{"formula": "Co4Cu", "sg": "I4/m", "xc": "r2SCAN", "net magnetic moment [μB/atom]": 1.48}
{"formula": "AgCsF3", "sg": "I4/mcm", "case": "at 300 K", "xc": "r2SCAN", "frequency below which heat is carried (50%) [cm-1]": 52, "frequency below which heat is carried (90%) [cm-1]": 232}
{"formula": "Al2Ca2O9Sn2", "sg": "Pbcn", "case": "V(Ca) center", "xc": "r2SCAN with HSE06 band edges", "emission width at 300 K (electron capture at charge -1) [eV]": 0.71}
{"formula": "AgGeNbO5", "sg": "C2/c", "xc": "r2SCAN", "mean electron effective mass [m_e]": 1.20}
{"formula": "NiY", "sg": "Pm-3m", "xc": "r2SCAN", "remark": "doubtful: two programs disagree under PBEsol", "electron-phonon coupling constant λ": 0.296}
{"formula": "BiIRa2", "sg": "R-3m", "xc": "r2SCAN+rVV10", "mean electron effective mass [m_e]": 0.41}
{"formula": "1L-MgI2/1L-ZrSSe", "xc": "HSE06 with r2SCAN's spin-orbit shift", "theoretical lower sheet's gap [eV]": 1.38, "theoretical upper sheet's gap [eV]": 4.25}
{"formula": "C12H22N6O10", "sg": "P-1", "xc": "r2SCAN+rVV10", "bulk over shear modulus": 2.61, "longitudinal sound speed [km/s]": 3.70, "transverse sound speed [km/s]": 1.87, "mean sound speed [km/s]": 2.09, "Debye temperature [K]": 304, "minimum lattice thermal conductivity [W/(m K)]": 0.98}
{"formula": "NiPbSn2Sr", "sg": "Imm2", "xc": "PET-OMat-S (machine-learned potential)", "formation energy [eV/atom]": -0.36}
{"formula": "Ba2CuUO6", "sg": "I4/mmm", "xc": "r2SCAN+U", "formation energy [eV/atom]": -2.92}
{"formula": "B2Cu5O10Sn", "sg": "P21/c", "xc": "r2SCAN+U", "magnetisation [T]": 0.063}
{"formula": "KPt2Se3", "sg": "R-3m", "case": "negative charge carriers (e⁻)", "xc": "HSE06+SOC", "highest power factor over relaxation time (300 K) [×10¹⁰ W/(m K² s)]": 8.1, "highest power factor over relaxation time (600 K) [×10¹⁰ W/(m K² s)]": 22, "highest power factor over relaxation time (900 K) [×10¹⁰ W/(m K² s)]": 37}